{"compound": "Zr4FePt", "space_group": "P4/mcc", "method": "r2SCAN", "D_calc [g cm⁻³]": 8.63}
{"compound": "tetragonal BiAu2Mg2", "space_group": "#127", "method": "r2SCAN", "absorption cross section per unit volume of a small sphere in water from 400 to 700 nm [μm²/μm³]": 11, "absorption cross section per unit volume of a small sphere in water from 700 to 1350 nm [μm²/μm³]": 3.5}
{"compound": "SiO2(amorphous)/HfO2(largely crystalline) with a layer of 75% Al–25% Eu mixed oxide", "method": "r2SCAN", "remark": "a learned potential made the glass", "change in threshold voltage [V]": 0.061, "thickness increment Δt [Å]": 2.113, "energy relative to the crystalline oxide, normalised per cation [eV]": 0.254}
{"compound": "hexagonal Co5Y", "space_group": "#191", "system": "+1% uniaxial strain along [11-20]", "experiment": "unstrained Co5Y (CaCu5 type, P6/mmm): ordered moment 1.77 μB (for Co, 2c site, neutron diffraction)", "method": "PBEsol", "electronic DOS in a window of about ±0.2 eV centered on the Fermi energy [states/eV per atom]": 1.522, "spin polarisation in the vicinity of the Fermi level [%]": -78.30, "maximum site-projected spin moment [Bohr magnetons]": 1.575, "energy relative to the unstrained structure [meV/atom]": 0.607, "uniaxial stress σ (positive in tension) [GPa]": 1.508}
{"compound": "orthorhombic InRuY3", "space_group": "#69", "method": "r2SCAN", "remark": "metallic, and in good metals electrons carry most of the heat", "bulk/shear modulus ratio": 3.25, "longitudinal sound velocity [km/s]": 3.81, "shear-wave speed cs [km/s]": 1.78, "Debye velocity [km/s]": 2.00, "Debye temperature TD [K]": 202, "minimum lattice contribution to the thermal conductivity [W m-1 K-1]": 0.47}
{"compound": "trigonal Cs3H2I", "space_group": "#164", "method": "r2SCAN+rVV10", "energy above the ground-state hull [meV/atom]": 46, "cohesive energy per atom [eV per atom]": 2.16, "D_calc [g cm⁻³]": 3.77, "formation energy with SOC [eV per atom]": -0.751}
{"compound": "tetragonal Zn4Ni15Sc", "space_group": "#123", "method": "r2SCAN", "Sc atomic magnetic moment μ(Sc) [Bohr magnetons]": -0.09}
{"compound": "rhombohedral RuLiF6", "space_group": "#148", "method": "r2SCAN", "ΔE to next VB (same spin) [eV]": 0.06}